DFT results

At the r2SCAN meta-GGA level, GaPtMn [F-43m] shows a unit cell volume of 212.2 Å³, a number of formula units Z of 4 and a volume per atom of 17.68 Å³.

According to r²SCAN+U+rVV10, ilesite (MnSO<sub>4</sub>·4H<sub>2</sub>O) has a unit cell volume of 635.0 Å³ and a number of atoms in the cell of 72.

At the vdW-DF3-opt2 level, mullite-type Fe<sub>4</sub>Bi<sub>2</sub>O<sub>9</sub> shows a unit cell volume of 404.4 Å³, a number of atoms in the cell of 30 and a volume per atom of 13.48 Å³.

According to MACE-MPA-0 (machine-learned potential), RuZr<sub>2</sub>Sr<sub>3</sub>O<sub>9</sub> [P-3m1] has a unit cell volume (15 atoms) of 209.6 Å³.

According to r2SCAN meta-GGA, AlPd<sub>4</sub>Sb [Pnma] has a unit cell volume (Z = 4) of 387.1 Å³.

According to PET-OMat-S (machine-learned potential), GeSiCSn [P3m1] has a unit cell volume of 75.98 Å³ and a number of atoms in the cell of 4.

According to r²SCAN+rVV10, V<sub>2</sub>PdSe<sub>6</sub> [C2/m] has a unit cell volume of 365.0 Å³ and a number of formula units Z of 2.

According to DFT-LDA, alpha-GeSe [Pnma] has a unit cell volume (8 atoms) of 170.0 Å³.

At the r²SCAN+U level, ScYCaO<sub>4</sub> [P4<sub>1</sub>22] shows a unit cell volume of 405.7 Å³ and a number of atoms in the cell of 28.

At the r²SCAN+D3(BJ)-ATM level, 8H-SiC [P63mc] shows a unit cell volume (16 atoms) of 164.1 Å³.

According to PBE+U, colquiriite-type CrCaLiF<sub>6</sub> has a unit cell volume of 230.0 Å³ and a number of formula units Z of 2.

According to r²SCAN+rVV10, ZrTe<sub>5</sub> [Cmcm] has a unit cell volume of 813.6 Å³, a number of formula units Z of 4 and a volume per atom of 33.90 Å³.